First-principles data

## ScNi27Si26 (space group Pm-3m)
DFT-r2SCAN results
total magnetization per formula unit: 0.00 μB

## molybdenum diphosphide (space group Cmc2$_{1}$)
r²SCAN+rVV10 results
magnetic moment per formula unit: 0.00 μB

## C$_{2}$TeZr$_{4}$ (space group R$\bar{3}$m)
DFT-r2SCAN results
magnetic moment per formula unit: 0.35 μB

## AgZnTe$_{2}$ (silver zinc telluride) (space group I$\bar{4}$2d)
DFT-r2SCAN results
net moment per formula unit: 0.00 μB

## MgWN$_{2}$ (magnesium tungsten nitride) (space group R$\bar{3}$m)
r²SCAN+rVV10 results
total spin moment: 0.00 μB/formula unit

## Pu-In compound PuIn (space group P4/mmm)
PBEsol+SOC results
remark: other calculations of this phase find no net moment
magnetic moment: 5.22 μB/formula unit

## Ca$_{2}$RuO$_{5}$ (calcium ruthenium oxide) (space group P$\bar{1}$)
DFT-r2SCAN results
remark: the magnetic order is undecided
magnetic moment per formula unit: 2.0 μB

## Sc3Zr5Ga2C5Br (space group R3m)
DFT-r2SCAN results
total moment μ$_{tot}$: 0.00 μB per formula unit

## CaTi$_{2}$O$_{5}$ (calcium titanium oxide) (space group Pmmn)
DFT-HSE06 results
total magnetization per formula unit: 0.00 μB

## Ca$_{4}$P$_{2}$Te (space group I$\bar{4}$2d)
DFT-r2SCAN results
total spin moment per formula unit: 0.00 μB

## Pd$_{3}$Pb$_{2}$Te (palladium lead telluride) (space group Cmcm)
DFT-r2SCAN results
total spin moment: 0.00 μB per formula unit

## Na3Hg (space group Fm-3m)
DFT-r2SCAN results
total spin moment: 0.00 μB per formula unit

## SrHoNiH$_{5}$ (strontium holmium nickel hydride) (space group Pbcm)
DFT-r2SCAN results
remark: 4f moments left out
net moment: 0.00 μB/formula unit

## Zn2Ti3O8 (space group P63mc)
r²SCAN+U results
total moment μ$_{tot}$: 0.00 μB per formula unit

## Pt$_{4}$AlSi (platinum aluminum silicide) (space group P4/mmm)
DFT-PBEsol results
magnetic moment per formula unit: 0.00 μB

## H$_{3}$Na$_{3}$O (space group Cm)
DFT-r2SCAN results
total magnetic moment: 0.00 μB per formula unit

## Cs-Hg compound Cs$_{2}$Hg (space group P$\bar{3}$m1)
r²SCAN+rVV10 results
net moment: 0.00 μB/formula unit

## AgTlGe2As4 (space group I-4)
r²SCAN+rVV10 results
net magnetic moment: 0.00 μB/formula unit

## Ag2FeSnS4 (space group Fmm2)
rSCAN results
total magnetic moment: 0.00 μB per formula unit

## La$_{10}$MgTi$_{7}$O$_{30}$ (lanthanum magnesium titanium oxide) (space group P3)
DFT-HSE06 results
net magnetic moment: 0.00 μB/formula unit

## Hf$_{7}$ZrO$_{16}$ (hafnium zirconium oxide) (space group P1)
r²SCAN+rVV10 results
total magnetic moment: 0.00 μB/formula unit

## GePt$_{3}$Se$_{5}$ (space group P2$_{1}$/m)
r²SCAN+rVV10 results
total spin moment: 0.00 μB/formula unit

## Bi$_{2}$S$_{2}$Se (space group Pnma)
DFT-r2SCAN results
magnetic moment: 0.00 μB/formula unit

## BaBe2Sb2 (space group P-3m1)
r²SCAN+rVV10 results
total magnetic moment per formula unit: 0.00 μB

## Fe-Co-Pt-Ni compound FeCoPt$_{4}$Ni$_{4}$ (space group P4mm)
WC results
remark: another spin order may be lower
total magnetic moment per formula unit: 8.79 μB

## HfTa2VS8 (space group P2/m)
r²SCAN+D3(BJ) results
remark: another spin order may be lower
total spin moment: 1.98 μB/formula unit

## CdFeSeTe (space group R3m)
DFT-PBEsol results
remark: not the ground state
net moment: 3.86 μB/formula unit

## Bi$_{2}$Ca$_{7}$O$_{6}$Si (space group Cmcm)
DFT-r2SCAN results
total magnetic moment: 0.00 μB/formula unit

## MoWO$_{5}$ (molybdenum tungsten oxide) (space group Amm2)
vdW-DF-cx results
remark: another spin order may be lower
total magnetic moment: 0.87 μB per formula unit

## perovskite potassium iron trifluoride
DFT (LDA) results
remark: not the ground state
total spin moment per formula unit: 0.00 μB

## Pd-Sn compound PdSn$_{2}$ (space group I4$_{1}$/acd)
DFT-r2SCAN results
total magnetic moment: 0.00 μB/formula unit

## Ir-Pd-Pt compound IrPdPt$_{6}$ (space group P4/mmm)
DFT-r2SCAN results
net magnetic moment: 2.35 μB/formula unit